Simulation summary

We ran r2SCAN+rVV10 on Bi3AsTe2 [C2/c] and found that its states at the Fermi level per eV per atom of its element (Bi 6s) is 0.010, its states at the Fermi level per eV per atom of its element (Bi 6p) is 0.70, its states at the Fermi level per eV per atom of its element (As 4s) is 0.081, its states at the Fermi level per eV per atom of its element (As 4p) is 0.10, its states at the Fermi level per eV per atom of its element (Te 5s) is 0.047 and its states at the Fermi level per eV per atom of its element (Te 5p) is 0.17.
We ran r²SCAN on K3BiOs2O9 [P-3m1] and found that its resistivity times mean free path along worst axis is 449 ×10⁻¹⁶ Ω m².
We ran r2SCAN+rVV10 shifted to the HSE06 gap on ordered RaTe0.75Se0.25 [Cmmm] and found that its refractive index at long wavelengths is 2.26, its electronic permittivity is 5.12, its refractive index at 589 nm is 2.44, its birefringence at long wavelengths is 0.002, its birefringence at 589 nm is 0.002 and its onset of direct absorption at 1 per μm is 2.80 eV.
We ran r2SCAN+U shifted to the HSE06 gap on FeMnLiO4 [Imma] and found that its calculated onset above band gap is 1.31 eV, its onset of direct absorption at 10 per μm is 3.72 eV, its direct absorption at 589 nm is 0.00 per μm and its efficiency of an ideal solar cell 0.5 μm thick by direct absorption is 0.6 %.